Calculated properties

orthorhombic Ga2InLaPt [F222]
functional: PBEsol
electronic density of states near the Fermi level (within about 0.4 eV): 0.469 states/eV per atom
highest Γ-point phonon frequency of the simulation cell: 247.6 cm-1

orthorhombic PSbSr2Zn [Cmc2_1]
functional: r2SCAN
remark: signs depend on the cell's orientation
NLO coefficient d31: 18.4 pm/V
NLO coefficient d33: -10.0 pm/V
NLO coefficient d32: -9.08 pm/V

orthorhombic Co2La5Mg [Immm]
functional: r2SCAN
remark: elastically unstable
elastic stiffness C11: 40.9 GPa
elastic stiffness C12: 22.4 GPa
elastic stiffness C13: 39.8 GPa
elastic stiffness C22: 69.4 GPa
elastic stiffness C23: 22.8 GPa
elastic stiffness C33: 44.6 GPa

orthorhombic CdF8IrLi2 [Cmmm]
functional: r2SCAN shifted to the HSE06 gap
computed absorption onset energy minus bandgap: 2.57 eV
photon energy at which the direct absorption coefficient reaches 10 μm⁻¹: 5.37 eV
direct absorption coefficient at 589 nm: 0.00 per μm
theoretical maximum power conversion efficiency of a 0.5 μm thick solar cell from direct absorption: 1.3 %